DFT results

monoclinic Ag5 Al2 (C2/m) by r2SCAN => ρλ product along the least favorable axis 10.6 ×10⁻¹⁶ Ω m²
Ca3Ag4Sn7 (C2/m) by r2SCAN => ρλ product along the least favorable axis 38.4 ×10⁻¹⁶ Ω m²